Calculated properties

C$_2$HfSi [R3m], under biaxial strain of -0.5% in the (0001) plane / DFT-PBEsol / lattice constant a 3.272 Å / lattice constant c 16.76 Å / density 7.393 g/cm³ / mean distance to the nearest neighbour 1.962 Å / shortest distance from Si to its first shell of neighbours 1.889 Å / longest distance from Si to its first shell of neighbours 1.974 Å
actinium platinum iodide (Ac$_6$PtI$_{10}$) [P-1] / r2SCAN+rVV10 / volume 45.6 Å³/atom
Li2MgSn [F-43m] / DFT-r2SCAN / volume 19.4 Å³/atom
scandium indium nitride (Sc$_2$InN$_3$) [I4/mmm], uniaxial strain ∥ [001]: +2.4%, transverse dimensions constant / DFT-PBEsol / energy relative to the unstrained cell 6.124 meV/atom / uniaxial stress, positive in tension 6.958 GPa
lithium protactinium oxide (LiPaO$_3$) [Pm-3m], (2 1 0) slab / DFT-r2SCAN / surface energy 0.25 J/m2
Sr2Pd6Tl [C2/m], (111) surface / DFT-r2SCAN / surface energy 0.98 J/m2
Ba$_2$ClCsS$_4$Sn [P2$_1$/c] / r2SCAN, of the electrons alone, at long wavelengths / birefringence 0.033 / refractive index 2.040
rock-salt SSr [Fm-3m], uniaxial [001] strain of -1% / MACE-MPA-0 (machine-learned potential) / energy relative to the unstrained cell 0.904 meV/atom / uniaxial stress, positive in tension -1.067 GPa
orthorhombic FTl [Pbcm] / DFT-r2SCAN / density 8.47 g/cm³ / energy above competing phases -223 meV/atom / cohesive energy 3.36 eV/atom [lab value: density = 8.23 g/cm³ (277 K), cohesive energy = 582 kJ/mol (heats of formation)]
intermetallic Ta$_2$Ru [I4/mmm] / DFT-r2SCAN / density 15.55 g/cm³ / cohesive energy 7.74 eV/atom / states at Fermi level 0.65 per eV per atom
AuCu3-type YIn3 [Pm-3m] / AM05 (remark: doubtful: it includes the strain energy of another functional's geometry) / formation energy -0.49 eV/atom
cesium bismuth fluoride (Cs$_2$BiF$_5$) [I4mm] / DFT-r2SCAN / formation energy -2.74 eV/atom